DFT results

| formula | symmetry | functional | remark | result |
|---|---|---|---|---|
| Rb2TiSi3O9 | P63/m | hybrid DFT (HSE06) | - | volume of the conventional unit cell 415.5 Å³; number of formula units Z 2 |
| GdPd3B | Pm-3m, no. 221 | DFT (r2SCAN) | doubtful | unit cell volume (5 atoms) 80.14 Å³; volume per atom 16.03 Å³ |
| copper gallium telluride | R3m, no. 160 | r2SCAN+rVV10 | - | cell volume (hexagonal axes) 324.8 Å³; number of atoms in the cell 12; volume per atom 27.07 Å³ |
| Na3P | P63/mmc | HSE06+D3 | - | volume of the unit cell 169.0 Å³; number of formula units Z 2; volume per atom 21.13 Å³ |
| zirconium disulfide | P63mc, no. 186 | DFT-LDA | - | unit cell volume (Z = 2) 129.0 Å³; volume per atom 21.49 Å³ |
| ordered BiSe0.5S0.5 | R3m, no. 160 | MACE-MPA-0 (machine-learned potential) | - | unit-cell volume (hexagonal axes, 12 atoms) 321.4 Å³ |
| PdBi2 | Pnnm, no. 58 | MACE-MPA-0 (machine-learned potential) | - | unit cell volume 163.9 Å³; number of atoms in the cell 6 |
| stannite copper cadmium tin sulfide | I-42m, no. 121 | r2SCANh | - | unit cell volume 338.6 Å³; number of atoms in the cell 16 |
| beryllium telluride | P42/mnm, no. 136 | hybrid DFT (HSE06) | - | volume of the conventional unit cell 187.5 Å³; number of formula units Z 4 |
| Hf2Nb4Ge6Sb5Te | P4mm, no. 99 | DFT (r2SCAN) | - | unit cell volume 355.7 Å³; number of formula units Z 1; volume per atom 19.76 Å³ |
| Cs2BeCrS4 | Fddd, no. 70 | r2SCAN+rVV10 | - | unit cell volume (64 atoms) 1805 Å³ |
| OsTeSe | P213, no. 198 | r2SCAN+rVV10 | - | cell volume V (Z = 4) 238.3 Å³; volume per atom 19.86 Å³ |